Simulation summary

compound & symmetry & system & method & result \\
\hline
cubic BP & - & uniaxial [110] strain of +1% & r²SCAN & energy relative to the unstrained cell 1.427 meV/atom; uniaxial stress, positive in tension 3.886 GPa \\
In2SnGeP4 & Fmm2 & -1.5% (001) biaxial strain & PET-OMAD-S (machine-learned potential) & energy relative to the unstrained cell 2.409 meV/atom; mean in-plane stress, positive in tension -1.107 GPa \\
magnesium cadmium mercury selenide (Mg2CdHgSe4) & Pm & +1% (100) biaxial strain & r²SCAN & energy relative to the unstrained cell 1.096 meV/atom; mean in-plane stress, positive in tension 0.602 GPa \\
ordered Mg0.5Zn0.5O & C2/m & uniaxial [010] strain of -3% & PBEsol & energy relative to the unstrained cell 7.692 meV/atom; uniaxial stress, positive in tension -8.296 GPa \\